First-principles data

Formula; Symmetry; Method; Result; measured
defect chalcopyrite HgAl2Te4; -; rev-vdW-DF2; "crystal density 5.58 g/cm³; energy relative to competing phases -32 meV atom⁻¹"; density 5.81 g/cm³ (defect chalcopyrite, structure assignment uncertain)
KPdOsCl7 (potassium palladium osmium chloride); P42/mmc, #131; r2SCAN; "crystal density 3.86 g/cm³; E_coh per atom 3.16 eV per atom"; -